DFT results

According to r2SCAN meta-GGA, the orthorhombic Ba2Sc2O5(100) surface (Pbam) (O termination above BaSc and O) has a surface energy of 0.95 J/m2.
According to a dielectric-dependent hybrid+SOC, a β-In0.5Al1.5O3/β-Ga1.25Al0.75O3 heterostructure, strained to β-In0.5Al1.5O3 (−201) has an electron barrier from the first layer into the second of -0.445 eV, a calculated first layer's gap of 6.111 eV and a calculated second layer's gap of 5.675 eV.
At the SCAN level, hexagonal Ti4PN2S (P-6m2) shows a volume of 12.1 Å³/atom.
At the r²SCAN+U level, Ba3Mn2V4O14F2 (C2/m) (at 600 K) shows a median free path (heat carriers) of 5.7 nm, a median speed (heat carriers) of 2.3 km/s and a median lifetime (heat carriers) of 2.2 ps.
According to r2SCAN meta-GGA, a neutral oxygen vacancy in triclinic Li3MnNb4O12 (P1) (O-rich) has a formation energy of 5.80 eV.
According to DFT (PBEsol), monoclinic Li2CdSiS3Te (Cm) has a bulk modulus of 40 GPa.
At the r2SCAN meta-GGA level, orthorhombic AgAu4Al (Cmmm) shows a field gradient Vzz (Ag) of -1.56 ×10²¹ V/m², a field gradient's asymmetry (Ag) of 0.00, a field gradient Vzz (Al) of 0.80 ×10²¹ V/m², a field gradient's asymmetry (Al) of 0.09, a quadrupole coupling size (Al) of 2.84 MHz and a highest NQR line (Al) of 0.850 MHz.
At the r2SCAN meta-GGA level, tetragonal LiMnPt2 (P4/mmm) shows a net magnetic moment of 0.00 μB/atom.
According to r²SCAN+rVV10, C9H11ClN2O (P-1) has an elastic constant (C45) of -1.6 GPa, an elastic constant (C46) of 0.6 GPa and an elastic constant (C56) of -1.0 GPa.
According to r2SCAN meta-GGA, Sc4Co3In (P4/mmm) has a permittivity at 633 nm (ε1) of 6.7 and a permittivity at 633 nm (ε2) of 15.
At the r2SCAN meta-GGA level, monoclinic Fe2Ni3Ir5 (C2/m) shows a field gradient Vzz (Fe) of 0.92 ×10²¹ V/m² and a field gradient's asymmetry (Fe) of 0.01.
At the r²SCAN+rVV10 level, monoclinic Ba4RhAsI2 (P2/m) shows a field gradient Vzz (Rh) of -1.47 ×10²¹ V/m², a field gradient's asymmetry (Rh) of 0.24, a field gradient Vzz (As) of 4.21 ×10²¹ V/m², a field gradient's asymmetry (As) of 0.02, a quadrupole coupling size (As) of 31.6 MHz and a highest NQR line (As) of 15.8 MHz.